Within r2SCAN, Fe₄Al₃Si (I4/mmm, #139) is found to have a volume of the unit cell of 187.0 Å³, a number of formula units Z of 2 and a volume per atom of 11.69 Å³.

Within r2SCAN+U, Mn₂Fe₃Sn(PO₄)₆ (P1, #1) is found to have a volume of the unit cell (Z = 1) of 444.6 Å³.

Within HSE06, HfRh4Zn2Ga (P4/mmm) is found to have a volume of the unit cell (Z = 1) of 113.8 Å³ and a volume per atom of 14.22 Å³.

Cs40Na10CrAg9Bi20 (P-1) was studied in r2SCAN, where its volume of the unit cell equals 3769 Å³ and its number of formula units Z equals 1.

Zr6NbBi (Amm2) was studied in r2SCAN+SOC, where its volume of the unit cell equals 362.3 Å³, its number of atoms in the cell equals 16 and its volume per atom equals 22.65 Å³.

Y13In2 (P-1) was studied in r2SCAN, where its volume of the unit cell equals 474.0 Å³ and its number of formula units Z equals 1.

ScTiRu₆B (P4/nmm, #129) was studied in r2SCAN, where its volume of the unit cell equals 249.1 Å³ and its number of atoms in the cell equals 18.

AgAl₃ (I4/mmm, #139) was studied in PBE, where its volume of the unit cell (Z = 2) equals 136.1 Å³.

AgMnF5 (P-1) was studied in r2SCAN+U, where its volume of the unit cell (14 atoms) equals 193.1 Å³.

TaCo₂P₂ (P3̄m1, #164) was studied in PBEsol, where its volume of the unit cell equals 64.13 Å³ and its number of formula units Z equals 1.

Within HSE06+D3(BJ), Hf2TeSe5 (Pm) is found to have a volume of the unit cell of 185.8 Å³ and a number of atoms in the cell of 8.

Within PBEsol, W2ReO9 (P-3m1) is found to have a volume of the unit cell (12 atoms) of 163.9 Å³ and a volume per atom of 13.66 Å³.

Within r2SCAN, CaRu2Ga5 (C2/m) is found to have a volume of the unit cell of 278.1 Å³, a number of formula units Z of 2 and a volume per atom of 17.38 Å³.

Within r2SCAN+U+rVV10, CrMoCl₆ (Fdd2, #43) is found to have a volume of the unit cell (64 atoms) of 1507 Å³ and a volume per atom of 23.54 Å³.

TaPt₇ (I4/mmm, #139) was studied in EAM (force field), where its volume of the unit cell (16 atoms) equals 246.6 Å³.

Within LDA, Bi2SeTe2 (C2/m) is found to have a volume of the unit cell of 608.4 Å³, a number of atoms in the cell of 20 and a volume per atom of 30.42 Å³.

Within r2SCAN, Cs₃GaTe₃ (P6₃/m, #176) is found to have a volume of the unit cell (14 atoms) of 788.2 Å³.

In₄ScAlAs₆ (P3m1, #156) was studied in r2SCAN, where its volume of the unit cell (12 atoms) equals 330.3 Å³.

Within r2SCAN, Zn₇In₅N₈ (P3m1, #156) is found to have a volume of the unit cell of 628.4 Å³, a number of formula units Z of 2 and a volume per atom of 15.71 Å³.

Within r2SCAN, Y₃Ni₃C₂ (P4̄m2, #115) is found to have a volume of the unit cell of 131.0 Å³, a number of atoms in the cell of 8 and a volume per atom of 16.37 Å³.

MgS (P4₂/mnm, #136) was studied in MACE-MPA-0 (machine-learned potential), where its volume of the unit cell equals 195.2 Å³ and its number of formula units Z equals 4.

WAs2 (I4/mmm) was studied in r2SCAN+rVV10 (remark: doubtful: it relaxed to a cell whose proportions differ from the given one's by over 8%), where its volume of the unit cell equals 110.4 Å³ and its number of formula units Z equals 2.

Within PET-MAD-S 1.6 (machine-learned potential), Ba₂Ca₂SbTe₂Cl (I4/mmm, #139) is found to have a volume of the unit cell (Z = 2) of 604.6 Å³.

V4W3Ru2 (P-3m1) was studied in r2SCAN, where its volume of the unit cell equals 127.1 Å³ and its number of formula units Z equals 1.

Within r2SCAN, Ru3Co2Al5 (P4/mmm) is found to have a volume of the unit cell of 125.4 Å³, a number of atoms in the cell of 10 and a volume per atom of 12.54 Å³.

D022 NbAl₃ was studied in r2SCAN, where its volume of the unit cell equals 125.7 Å³ and its number of atoms in the cell equals 8.

Rh7Sn3 (C2/m) was studied in r2SCAN, where its volume of the unit cell (Z = 2) equals 310.3 Å³ and its volume per atom equals 15.51 Å³.

Fe₅Mn₄Pt (P4/mmm, #123) was studied in PBEsol, where its volume of the unit cell equals 111.7 Å³, its number of atoms in the cell equals 10 and its volume per atom equals 11.17 Å³.

Within PET-OMAD-S (machine-learned potential), Ta₂Nb₃C₅ (Amm2, #38) is found to have a volume of the unit cell of 226.4 Å³ and a number of formula units Z of 2.

Within PBEsol, IrWO₅ (Amm2, #38) is found to have a volume of the unit cell (14 atoms) of 182.6 Å³.

LiFeCr₄O₈ (F4̄3m, #216) was studied in r2SCAN+U, where its volume of the unit cell equals 569.5 Å³ and its number of atoms in the cell equals 56.

Within r2SCAN+D3(BJ), Nb₃TeSe₈ (C2/m, #12) is found to have a volume of the unit cell of 561.6 Å³ and a number of atoms in the cell of 24.